r2SCAN meta-GGA predicts that GaAg$_{14}$Mg in Amm2, orthorhombic has a nearest-neighbour Ag–Ga distance of 2.87 angstrom, a d$_{NN}$(Ag–Ag) of 2.88 angstrom and a nearest-neighbour Mg–Ag distance of 2.88 angstrom.
r2SCAN+rVV10 predicts that the Al$_3$Sc (111)–HfSi (210) interface has a work of separation W$_{sep}$ of 2.56 J m⁻², an interfacial work of adhesion (bounded above by 2γ of the metal) of 2.56 J m⁻², a Young's contact angle of 45 deg and a separation between the metal and substrate slabs of 2.01 angstrom.